## Rb3Sc2Cl9 [No. 167]
r²SCAN+rVV10 results
isochoric specific heat at 298 K: 0.495 J/(g K)

## SrSn2Cl6·5H2O [No. 15]
r²SCAN+rVV10 results
isochoric specific heat at 298 K: 0.651 J/(g K)

## V2O3 [P-1]
r²SCAN+U results
isochoric specific heat at 298 K: 0.620 J/(g K)

## Sr2YGaS5 [Cmc21]
r²SCAN results
isochoric specific heat at 298 K: 0.420 J/(g K)

## Ca2RuSbO6 [No. 14]
r²SCAN results
isochoric specific heat at 298 K: 0.489 J/(g K)

## GaMoF6 [No. 148]
r²SCAN+U results
isochoric specific heat at 298 K: 0.584 J/(g K)

## RbVSe2 [No. 70]
r²SCAN+rVV10 results
isochoric specific heat at 298 K: 0.320 J/(g K)

## Sc6SeO12 [No. 148]
r²SCAN results
isochoric specific heat at 298 K: 0.644 J/(g K)

## Ba3In2P4 [No. 15]
r²SCAN+rVV10 results
isochoric specific heat at 298 K: 0.277 J/(g K)

## MnCrO4 [Cmcm]
r²SCAN+U results
isochoric specific heat at 298 K: 0.644 J/(g K)

## AcBrClF [R3m]
r²SCAN+rVV10 results
isochoric specific heat at 298 K: 0.260 J/(g K)

## BaGeSe2 [No. 26]
r²SCAN+rVV10 results
isochoric specific heat at 298 K: 0.262 J/(g K)